{"formula": "BGSe", "sg": "Pc, No. 7", "xc": "r²SCANh", "cell volume V [Å³]": 643.7, "number of atoms in the cell": 24}
{"formula": "Rb3LaSb2Te6", "sg": "C2/m, No. 12", "xc": "r²SCAN+rVV10", "unit-cell volume (24 atoms) [Å³]": 916.6, "volume per atom [Å³]": 38.19}
{"formula": "Cr2OSI2", "sg": "Pmm2, No. 25", "xc": "rev-vdW-DF2", "unit cell volume [Å³]": 137.7, "number of atoms in the cell": 6, "volume per atom [Å³]": 22.95}
{"formula": "Fr4AuBr3", "sg": "Cmmm, No. 65", "xc": "HSE", "cell volume V (16 atoms) [Å³]": 846.3}
{"formula": "Sc4CoAl", "sg": "F-43m, No. 216", "xc": "r²SCAN", "cell volume [Å³]": 1915, "number of formula units Z": 16, "volume per atom [Å³]": 19.95}
{"formula": "HfTaNb2Ni4Si8", "sg": "I4mm, No. 107", "xc": "HSE", "remark": "doubtful", "cell volume V [Å³]": 444.0, "number of atoms in the cell": 32}
{"formula": "Y4Fe6NiSi9", "sg": "C2, No. 5", "xc": "r²SCAN", "unit cell volume [Å³]": 614.0, "number of formula units Z": 2}
{"formula": "Hf4Ta2NbC7", "sg": "C2/m, No. 12", "xc": "rev-vdW-DF2", "unit cell volume (28 atoms) [Å³]": 330.1}
{"formula": "TiIr7", "sg": "Fm-3m, No. 225", "xc": "HISS+SOC", "conventional cell volume [Å³]": 445.1, "number of atoms in the cell": 32}
{"formula": "Y2HfTi3Rh6", "sg": "I4mm, No. 107", "xc": "SevenNet-0 (machine-learned potential)", "cell volume (24 atoms) [Å³]": 416.1}
{"formula": "T-yttrium orthotantalate", "xc": "SevenNet-0 (machine-learned potential)", "volume of the unit cell (Z = 4) [Å³]": 306.0, "volume per atom [Å³]": 12.75}
{"formula": "Zr2NiGeSi", "sg": "C2/m, No. 12", "xc": "GGA-PBEsol", "volume of the conventional unit cell [Å³]": 321.2, "number of formula units Z": 4}